First-principles data

Zn2AuPt (Cmmm) / r2SCAN / DOS at the Fermi level 0.26 per eV per atom
AuAgSr2O4 (C2/m), (110)-oriented surface, outermost layer half a layer of SrAg, subsurface O / r2SCAN / γ_surf 0.84 J m-2